Calculated properties

- GdAuGe (P6_3mc): r2SCAN shear modulus 47 GPa, modulus of elasticity 120 GPa
- Tl4TiS4 (P-1): r2SCAN+rVV10 shear modulus 8.1 GPa, modulus of elasticity 21.6 GPa
- GdCo2Be2 (I4/mmm): r2SCAN shear modulus 52 GPa, modulus of elasticity 134 GPa
- GdCo3B2 (P6/mmm): r2SCAN shear modulus 137 GPa, modulus of elasticity 337 GPa
- CrMn2C2 (Pnma): PBE shear modulus 168 GPa, modulus of elasticity 426 GPa
- YHg (Pm-3m), spin polarization neglected: r2SCAN shear modulus 31 GPa, modulus of elasticity 81 GPa
- TiNbS2 (P2_1/m): r2SCAN shear modulus 80 GPa, modulus of elasticity 201 GPa
- Ba4PtN2 (P2/m): r2SCAN+rVV10 shear modulus 17.4 GPa, modulus of elasticity 45.4 GPa
- fergusonite CeNbO4: r2SCAN shear modulus 47 GPa, modulus of elasticity 125 GPa
- Ni5ZnB4 (C2/m): PBE shear modulus 89 GPa, modulus of elasticity 235 GPa
- cubic Ba2CaWO6: r2SCAN+U shear modulus 71 GPa, modulus of elasticity 179 GPa
- Cr2BeB2 (Immm): r2SCAN shear modulus 206 GPa, modulus of elasticity 478 GPa
- LiAlCl4 (P2_1/c): r2SCAN+rVV10 shear modulus 9.1 GPa, modulus of elasticity 22.6 GPa
- Sc2MgGa2 (P4/mbm): r2SCAN shear modulus 46 GPa, modulus of elasticity 115 GPa
- EuIrGa3 (I4mm): r2SCAN shear modulus 31 GPa, modulus of elasticity 84 GPa
- Li2ScNbSn2 (P-3m1): r2SCAN shear modulus 62 GPa, modulus of elasticity 147 GPa